DFT results

## 6H-ZnS [P63mc]
DFT (r2SCAN) results
longitudinal piezoelectric e constant maximised over direction: 0.16 C/m2
maximum longitudinal piezoelectric strain coefficient: 1.6 pC/N
largest shear component of the piezoelectric strain tensor: 2.8 pC/N
hydrostatic charge coefficient dh (absolute value): 0.2 pC/N
highest longitudinal piezoelectric coefficient g: 21.3 mV m/N
maximum piezoelectric coupling k² for the thickness mode: 0.2 %

## fresnoite-type V3Rb2O8
r2SCAN+U and HSE06 results
longitudinal piezoelectric e constant maximised over direction: 0.38 C/m2
maximum longitudinal piezoelectric strain coefficient: 12.1 pC/N
largest shear component of the piezoelectric strain tensor: 25.5 pC/N
hydrostatic charge coefficient dh (absolute value): 8.0 pC/N
highest longitudinal piezoelectric coefficient g: 200 mV m/N
maximum piezoelectric coupling k² for the thickness mode: 4.9 %

## KBOC [R3m]
DFT (r2SCAN) results
longitudinal piezoelectric e constant maximised over direction: 0.31 C/m2
maximum longitudinal piezoelectric strain coefficient: 8.5 pC/N
largest shear component of the piezoelectric strain tensor: 9.4 pC/N
hydrostatic charge coefficient dh (absolute value): 3.4 pC/N
highest longitudinal piezoelectric coefficient g: 173 mV m/N
maximum piezoelectric coupling k² for the thickness mode: 3.3 %

## MnCrTi(PO4)3 [R3c]
r2SCAN+U and HSE06 results
longitudinal piezoelectric e constant maximised over direction: 0.16 C/m2
maximum longitudinal piezoelectric strain coefficient: 0.9 pC/N
largest shear component of the piezoelectric strain tensor: 1.7 pC/N
hydrostatic charge coefficient dh (absolute value): 0.7 pC/N
highest longitudinal piezoelectric coefficient g: 10.3 mV m/N
maximum piezoelectric coupling k² for the thickness mode: 0.1 %